Calculated properties

WMo2Se4S2 (P3m1) was studied in r2SCAN + spin-orbit coupling (remark: The undoped crystal's own electrons and holes change the coefficient by 10 μV/K or more up to 10¹⁹ per cm³ at 900 K, and the second set's often at heavier doping and lower temperature too. Those values hang on the gap, and on giving electrons and holes the same relaxation time. r2SCAN usually makes a gap too narrow. HSE06 gives these bands a gap of 1.13 eV), where its undoped carriers of each sign (600 K) equals 2.8e+16 per cm³ and its undoped carriers of each sign (900 K) equals 7.1e+17 per cm³. SrAg2SnS4 (I222) was studied in HSE06 + spin-orbit coupling, where its undoped carriers of each sign (600 K) equals 3.8e+14 per cm³ and its undoped carriers of each sign (900 K) equals 2.6e+16 per cm³. Within HSE06 + spin-orbit coupling, CaZnSn (P63/mmc) is found to have a undoped carriers of each sign (300 K) of 1.3e+20 per cm³, a undoped carriers of each sign (600 K) of 1.5e+20 per cm³ and a undoped carriers of each sign (900 K) of 2e+20 per cm³. La2BiCuS5 (Pnma) was studied in r2SCAN + spin-orbit coupling (remark: The undoped crystal's own electrons and holes change the coefficient by 10 μV/K or more up to 10¹⁸ per cm³ at 900 K, and the second set's often at heavier doping and lower temperature too. Those values hang on the gap, and on giving electrons and holes the same relaxation time. r2SCAN usually makes a gap too narrow. HSE06 gives these bands a gap of 1.56 eV), where its undoped carriers of each sign (600 K) equals 4.9e+15 per cm³ and its undoped carriers of each sign (900 K) equals 3.6e+17 per cm³.